Simulation summary

| compound | space group | method | result |
|---|---|---|---|
| monoclinic Fe2P2O7 | C2/m | DFT-r2SCAN | volume of the conventional unit cell (22 atoms) 240.4 Å³; volume per atom 10.93 Å³ |
| tetragonal NaMgBN2 | I-4m2 | SevenNet-0 (machine-learned potential) | volume of the unit cell 152.2 Å³; number of formula units Z 2; volume per atom 15.22 Å³ |
| monoclinic LiAgGeS3 | P2_1 | DFT-PBE | unit cell volume (12 atoms) 263.3 Å³ |
| demicheleite-(Br) (BiSBr) | - | revPBE+D3(BJ) | volume of the conventional unit cell (12 atoms) 312.1 Å³; volume per atom 26.00 Å³ |
| tetragonal CsGaSe2 | I-4 | DFT-PBE | unit cell volume 1330 Å³; number of atoms in the cell 40; volume per atom 33.25 Å³ |
| cubic FeNi2Se4 | Fd-3m | DFT (LDA) | unit cell volume (56 atoms) 915.1 Å³ |
| trigonal BiCl3 | P-31m | r²SCAN+rVV10 | cell volume (8 atoms) 247.4 Å³ |
| In2Se | R-3m | DFT-PBEsol | volume of the unit cell (hexagonal axes) 472.8 Å³; number of atoms in the cell 18 |
| monoclinic C11H16N4O5 | P2_1 | r²SCAN+rVV10 | unit cell volume 628.6 Å³; number of atoms in the cell 72; volume per atom 8.730 Å³ |
| β-Bi2Pd | - | DFT-PBE | conventional cell volume 153.1 Å³; number of formula units Z 2; volume per atom 25.51 Å³ |
| orthorhombic LaSc2S3 | Immm | DFT-PBEsol | unit cell volume (Z = 2) 235.6 Å³; volume per atom 19.63 Å³ |
| tetragonal W2Pt6CuAg3 | I4mm | DFT-r2SCAN | unit-cell volume (Z = 2) 372.6 Å³ |
| monoclinic Mg3Cd2HgTe6 | Cm | DFT-r2SCAN | cell volume (Z = 2) 829.3 Å³; volume per atom 34.55 Å³ |
| orthorhombic TaMoAs2 | Imm2 | DFT (LDA) | unit cell volume (Z = 2) 129.8 Å³ |
| monoclinic Cd2HgZnTe4 | Pm | DFT (LDA) | unit cell volume 255.6 Å³; number of formula units Z 1 |
| tetragonal VMoO5 | P4/n | BEEF-vdW | unit cell volume 215.3 Å³; number of atoms in the cell 14 |
| Tl2Al(BO3)3 | C2/c | r²SCAN+rVV10 | conventional cell volume 601.2 Å³; number of atoms in the cell 60 |
| orthorhombic CrCoH | Pmma | DFT-r2SCAN | cell volume V 49.80 Å³; number of atoms in the cell 6 |
| rhombohedral Li2PdPt | R-3m | DFT-r2SCAN | unit cell volume (hexagonal axes) 163.7 Å³; number of formula units Z 3 |
| rhombohedral Zn2PBr | R3m | BLYP+D3 | cell volume V (hexagonal axes, Z = 3) 288.7 Å³; volume per atom 24.06 Å³ |
| cubic NiCo | Pm-3m | HISS | volume of the unit cell 22.90 Å³; number of formula units Z 1; volume per atom 11.45 Å³ |
| cubic Laves phase GdPt2 | - | optB88-vdW | volume of the unit cell 461.0 Å³; number of atoms in the cell 24; volume per atom 19.21 Å³ |
| monoclinic HfGeN2O | Cc | SevenNet-l3i5 (machine-learned potential) | conventional cell volume (Z = 4) 351.9 Å³ |
| rock salt LaSe | - | DFT-r2SCAN | cell volume V 228.1 Å³; number of atoms in the cell 8 |